DFT (r2SCAN) predicts that AuBaGa₂Ge (I4mm) has a 400–700 nm absorption cross section per volume of a sphere in water in the small-particle limit of 14 μm²/μm³ and a 700–1350 nm absorption cross section per volume of a sphere in water in the small-particle limit of 6.3 μm²/μm³.

DFT (r2SCAN) predicts that Ca₂O₆RuTi (P2₁/c) has a mean Ca Bader volume of 11.3 Å3, a mean Ti Bader volume of 6.8 Å3, a mean Ru Bader volume of 10.3 Å3 and a mean O Bader volume of 12.1 Å3.

DFT (r2SCAN) gives PtSn₂Sr (Cmcm) a theoretical electronic band gap Eg with SOC included of 0.00 eV.

DFT (r2SCAN) gives Al₉Mn₃Y₂ (Cmcm) a bulk modulus K of 93 GPa.

DFT (r2SCAN) predicts that MgZn4Ga2 (P-1) has an optical dielectric constant (real part, 633 nm) of -29 and an Im(ε) at 633 nm of 38.

r2SCAN+rVV10 predicts that a La₂Si₂O₇(011) (P2₁/c)/ZnSe(110) (F4̄3m) junction has a work of separation per unit area of 0.59 J m⁻², a smallest cross-interface atomic separation of 1.99 Å and an interfacial dipole of -1.21 eV.

Boltzmann equation in r2SCAN gives Te2O5 (P21) a ratio of coherence conductivity κc to total lattice thermal conductivity κL at room temperature (BTE with the r2SCAN functional) of 3.22 %, a lattice thermal conductivity anisotropy κ_max/κ_min at room temperature (r2SCAN) of 3.08, a lattice thermal conductivity along the least conductive direction at room temperature (r2SCAN) of 2.94 W/m-K, a mean relative phonon linewidth at room temperature (r2SCAN) of 1.6 % and a mean κ_lat at room temperature obtained by solving the phonon Boltzmann equation with r2SCAN force constants of 6.33 W/m-K.

DFT (r2SCAN) predicts that Ni2Zn3Ge (Fd-3m) has a ħω_ph at 50% of cumulative ρ(77 K) of 13 meV.

DFT (r2SCAN) gives TaMnFeSn (F-43m) (remark: without LO-TO splitting) a highest optical phonon frequency at Γ of 235 cm⁻¹.

r2SCAN+rVV10 predicts that C₁₀H₁₂N₂O (P1̄) has a mean atomic volume of 8.8 Å³ per atom.

r2SCAN+rVV10 predicts that Pm-3m LaPd3(110) on Pnnm CrB4(001) has a work of separation per unit area of 3.35 J m⁻², a smallest cross-interface atomic separation of 2.12 Å and a contact potential difference Φ(LaPd₃) − Φ(CrB₄) of -0.673 eV.

DFT (r2SCAN) predicts that AsNa₃Sb₂Sr₃ (P6̄2m) (at 3 GPa) has a unit-cell edge length a of 7.914 Å, a cell parameter along the c axis of 4.676 Å, a ρ_calc of 4.257 g/cm³, an average distance from each atom to its closest neighbor of 3.081 Å, a minimum first-shell distance around Na of 2.979 Å and a maximum first-shell bond length around sodium of 3.702 Å.

DFT (r2SCAN) predicts that CaY2O4 (Pnma) (at 300 K) has a lattice contribution to the thermal conductivity of 2.9 W/m-K, a κL (isotopically pure) of 3.0 W/m-K, a κL at 100 nm grain size of 2.5 W/m-K, a lattice thermal diffusivity of 1.2 mm²/s, a volumetric heat capacity at constant volume of 2.49 MJ/(m³ K) and a heat-capacity-weighted anharmonic linewidth-to-frequency ratio in percent of 3.8.

r2SCAN+rVV10 predicts that CsRbBi (R3m) has a NN Bi–Bi separation of 3.11 Å, a minimum cesium–bismuth bond distance d_min of 3.65 Å, a minimum rubidium–bismuth bond distance d_min of 3.70 Å and a NN Cs–Cs separation of 3.81 Å.

DFT (r2SCAN) gives Al₂Cu₃Sc (P6₃/mmc) a spectral width of the hyperbolic regime of 0.10 eV and a mean imaginary part of the interband dielectric function from 800 to 2500 nm of 37.

r2SCAN+rVV10 gives I41/amd Sn(100) on Pnma ThS2(100) (remark: this method failed a lab check: work of separation) a work of separation per unit area of 0.44 J m⁻².